Compound, Symmetry, Method, Remark, Result
ordered InSb0.5P0.5, P-4m2, r2SCAN+rVV10, -, mean atomic volume 30 Å3/atom
La1 Ni1 P2 Rh1, P4/nmm, r2SCAN meta-GGA, -, reflectivity for light of wavelength 450 nm 45 %; reflectivity for light of wavelength 550 nm 53 %; reflectivity for light of wavelength 633 nm 50 %; reflectivity for light of wavelength 650 nm 49 %
InGaAs2(110)/Mo interface, -, r2SCAN with HSE06 band edges, this method failed a lab check: a barrier's change between two contacts on one III–V crystal; this method failed a lab check: a barrier's change between two nitrides or other such compounds on Si or Ge, Ec − EF at the interface -0.22 eV; EF − Ev at the interface 0.73 eV
Pd2 Pt5 Sn1, Pbam, r2SCAN meta-GGA, -, electron occupation of the 5p subshell per tin atom 2.5; mean energy of the filled tin 5p states measured from the Fermi level -4.95 eV
P11 Tl3, Cm, HSEsol, -, calculated electronic band gap 0.7 eV
Ge4 V3 Zr2, Pnma, r2SCAN meta-GGA, -, Vzz(Zr) -1.38 ×10²¹ V/m²; EFG asymmetry parameter η at the Zr site 0.81; absolute value of the nuclear quadrupole coupling constant of zirconium 5.87 MHz; maximum zirconium nuclear quadrupole resonance (NQR) frequency 1.60 MHz
Ir(111) in contact with SnO2-terminated BaSnO3(001) (cubic perovskite structure), -, r2SCAN+rVV10, this method failed a lab check: a work of adhesion's change between two substrates, "work of separation 1.89 J/m2; min(W_sep, 2γ_metal) 1.89 J/m2; wetting angle θ 110 deg"
"amorphous Ta2O5–La2O3–Nb2O5–HfO2 (49.5 mol% Ta2O5, 16.2 mol% La2O3, 14.4 mol% Nb2O5, 19.8 mol% HfO2)", -, r2SCAN+rVV10, a learned potential made the glass, mean Born effective charge of hafnium 5.26 e; mean Born effective charge of lanthanum 4.57 e; mean Born effective charge of niobium 5.60 e; mean Born effective charge of oxygen -2.45 e; mean Born effective charge of tantalum 5.85 e